DFT results

compound & symmetry & functional & remark & result \\
\hline
NbTaLi2Se6 & R3, No. 146 & SevenNet-0 (machine-learned potential) & - & volume of the conventional unit cell (hexagonal axes) 689.7 Å³; number of formula units Z 3 \\
MgCd3S3Se & Fmm2 & MACE-MPA-0 (machine-learned potential) & - & volume of the conventional unit cell 1339 Å³; number of atoms in the cell 64 \\
Ti2SSe3 & P3m1, No. 156 & PBE+D3(BJ) & - & volume of the conventional unit cell 119.4 Å³; number of formula units Z 1 \\
ScInAl & P-6m2 & N12 & - & volume of the conventional unit cell (Z = 1) 59.87 Å³ \\
LiHS & Pmc21, No. 26 & DFT (PBEsol) & - & volume of the conventional unit cell (12 atoms) 182.2 Å³; volume per atom 15.18 Å³ \\
TiGeC2 & P63mc, No. 186 & DFT (PBE) & - & volume of the conventional unit cell (8 atoms) 102.3 Å³; volume per atom 12.78 Å³ \\
Al7Cd2Y3 & R-3m, No. 166 & r2SCAN meta-GGA & - & volume of the conventional unit cell (hexagonal axes) 723.6 Å³; number of formula units Z 3 \\
IrRhMn & P4mm, No. 99 & r2SCAN meta-GGA & - & volume of the conventional unit cell (12 atoms) 163.6 Å³ \\
cubic TiS2 & - & DFT (PBEsol) & - & volume of the conventional unit cell 888.9 Å³; number of atoms in the cell 48; volume per atom 18.52 Å³ \\
C10Br8 & P21/c, No. 14 & r²SCAN+D3(BJ) & doubtful: it relaxed to a cell whose proportions differ from the given one's by over 8% & volume of the conventional unit cell 758.3 Å³; number of formula units Z 2 \\
rock-salt YN & Fm-3m, No. 225 & r2SCAN meta-GGA & - & volume of the conventional unit cell (Z = 4) 117.3 Å³ \\
Hf2Mg & C2/m, No. 12 & DFT (PBEsol) & - & volume of the conventional unit cell (6 atoms) 131.8 Å³ \\
Mo2Na8N4S3O & P1, No. 1 & HSE06 hybrid DFT & - & volume of the conventional unit cell (18 atoms) 346.7 Å³ \\
PtSnNbS6 & R3, No. 146 & rVV10 & - & volume of the conventional unit cell (hexagonal axes) 594.7 Å³; number of formula units Z 3 \\
Au3RhHf2 & P4mm, No. 99 & r2SCAN meta-GGA & - & volume of the conventional unit cell (Z = 1) 106.6 Å³ \\
AlMo3Nb3Ta & R3, No. 146 & r2SCAN meta-GGA & - & volume of the conventional unit cell (hexagonal axes) 403.4 Å³; number of atoms in the cell 24; volume per atom 16.81 Å³ \\
W2VNb & Immm, No. 71 & r2SCAN meta-GGA & - & volume of the conventional unit cell (Z = 2) 125.5 Å³ \\
ordered Np2Se3.5S1.5 & Pm, No. 6 & r2SCAN meta-GGA & - & volume of the conventional unit cell (14 atoms) 315.4 Å³ \\
AmAuKSe3 & Cmcm, No. 63 & r²SCAN+rVV10 & - & volume of the conventional unit cell 641.8 Å³; number of formula units Z 4 \\
V12ZnAg11F72 & C2/m, No. 12 & r2SCAN meta-GGA & - & volume of the conventional unit cell 2863 Å³; number of formula units Z 2 \\
Ti3Sc3P2As3Sb & Cm, No. 8 & DFT (PBEsol) & - & volume of the conventional unit cell 438.6 Å³; number of atoms in the cell 24 \\
VZrSb & I4/mmm, No. 139 & SOGGA11 & - & volume of the conventional unit cell (Z = 4) 244.0 Å³ \\
Ga2CuLa & Cmmm, No. 65 & r2SCAN meta-GGA & - & volume of the conventional unit cell (16 atoms) 326.2 Å³; volume per atom 20.39 Å³ \\
SrS2 & C2/c & PET-OMat-S (machine-learned potential) & - & volume of the conventional unit cell (Z = 4) 314.3 Å³ \\
ZrTiPdIn & P4mm & r²SCAN+SOC & - & volume of the conventional unit cell 74.50 Å³; number of formula units Z 1; volume per atom 18.62 Å³ \\
Zn3HgK2F12 & C2/m, No. 12 & r2SCAN meta-GGA & - & volume of the conventional unit cell 558.4 Å³; number of formula units Z 2 \\
ZrN & P63/mmc, No. 194 & DFT (PBEsol) & - & volume of the conventional unit cell (Z = 2) 49.03 Å³ \\
BaSi2O2N2 & Cmc21, No. 36 & r2SCAN meta-GGA & - & volume of the conventional unit cell (28 atoms) 371.6 Å³; volume per atom 13.27 Å³ \\
Mg3Ir2CuIn3 & P-62m & DFT (PBEsol) & - & volume of the conventional unit cell (9 atoms) 157.0 Å³; volume per atom 17.44 Å³ \\
Bi2Sr4S & Cmce, No. 64 & r²SCAN+rVV10 & - & volume of the conventional unit cell 1049 Å³; number of atoms in the cell 28; volume per atom 37.47 Å³ \\
ReW2O9 & P-3m1 & SCAN & - & volume of the conventional unit cell 162.5 Å³; number of formula units Z 1 \\
TaRuCoPt & P2/m & DFT (PBEsol) & - & volume of the conventional unit cell (4 atoms) 54.96 Å³ \\